DFT results

KBO2 (R-3c, No. 167) was studied in r2SCAN, where its unit cell volume (hexagonal axes) equals 1020 Å³ and its number of formula units Z equals 18.